First-principles data

When chalcopyrite InGaAs2 is calculated with r²SCAN, the volume of the unit cell is 407.9 Å³ and the number of formula units Z is 4.
When PbSn2Si5 (P-42m) is calculated with r²SCAN, the volume of the unit cell (8 atoms) is 206.2 Å³.
When Cd2Ag3LiGe2S4Se4 (C2) is calculated with r²SCAN, the volume of the unit cell is 774.4 Å³, the number of atoms in the cell is 32 and the volume per atom is 24.20 Å³.
When In4NiIr (P4/mmm) is calculated with AM05, the volume of the unit cell (Z = 1) is 121.2 Å³.
When Ag3PtMg2O6 (C2/m) is calculated with MACE-MPA-0 (machine-learned potential), the volume of the unit cell is 312.4 Å³ and the number of formula units Z is 2.
We ran GGA-PBEsol on TiHfSi (I4/mmm) and found that its volume of the unit cell is 200.1 Å³ and its number of formula units Z is 4.
We ran PET-OMAD-S (machine-learned potential) on Al2In (P-3m1) and found that its volume of the unit cell (3 atoms) is 58.49 Å³.
When BeCu2GeS4 (Pmn2_1) is calculated with HSE, the volume of the unit cell (Z = 2) is 277.9 Å³.
When ZnPdAgCa2 (C2/c) is calculated with r²SCAN, the volume of the unit cell is 447.2 Å³ and the number of atoms in the cell is 20.
When Ga3P2As (Imm2) is calculated with MACE-MPA-0+D3(BJ) (machine-learned potential), the volume of the unit cell is 252.8 Å³ and the number of formula units Z is 2.
When Sr2ZrO4 (Pbam) is calculated with rigid-ion Morse (force field), the volume of the unit cell (Z = 2) is 216.2 Å³.
We ran r²SCAN+rVV10 on AcCe2K3S6 (C2/m) and found that its volume of the unit cell is 692.9 Å³ and its number of atoms in the cell is 24.
When Mo2W2SeTe7 (P3m1) is calculated with rev-vdW-DF2, the volume of the unit cell is 297.2 Å³ and the number of formula units Z is 1.
When LaYGa2Ge2 (P-3m1) is calculated with PET-OMat-S (machine-learned potential) (remark: doubtful: this method may have relaxed the cell to another structure than the given one), the volume of the unit cell (6 atoms) is 136.2 Å³.
We ran MACE-MPA-0 (machine-learned potential) on Li2RbTlTe2 (P4mm) and found that its volume of the unit cell is 192.9 Å³ and its number of atoms in the cell is 6.
We ran GGA-PBEsol on TiHf3S4 (Fmm2) and found that its volume of the unit cell (32 atoms) is 515.1 Å³ and its volume per atom is 16.10 Å³.